Within DFT (r2SCAN), trigonal titanium oxide (TiO2) in P3221, No. 154 is found to have a unit cell volume (Z = 3) of 178.0 Å³.
tetragonal cadmium zinc telluride (CdZn2Te3) in I-4m2, No. 119 was studied in PET-MAD-S 1.6 (machine-learned potential), where its cell volume V (Z = 2) equals 367.5 Å³.
rhombohedral Pt3Pd5SiAs15 in R3, No. 146 was studied in DFT (r2SCAN), where its volume of the conventional unit cell (hexagonal axes) equals 1302 Å³ and its number of atoms in the cell equals 72.
monoclinic Sc2SbS in C2/m, No. 12 was studied in MS1, where its unit cell volume (8 atoms) equals 171.4 Å³.
monoclinic SbGa3Se4S2 in Cm, No. 8 was studied in PET-MAD-S 1.6 (machine-learned potential), where its unit cell volume (20 atoms) equals 523.8 Å³.
CaGa2Se4 in P-42m was studied in PET-OMAD-S+D3(BJ) (machine-learned potential), where its volume of the unit cell equals 189.8 Å³, its number of formula units Z equals 1 and its volume per atom equals 27.11 Å³.
CdAt2 in C2/m was studied in r²SCAN+rVV10, where its volume of the conventional unit cell equals 464.0 Å³, its number of formula units Z equals 4 and its volume per atom equals 38.67 Å³.
tetragonal Sr-Ag-Zn compound SrAg2Zn2 in I4/mmm, No. 139 was studied in WC, where its unit cell volume equals 209.8 Å³ and its number of formula units Z equals 2.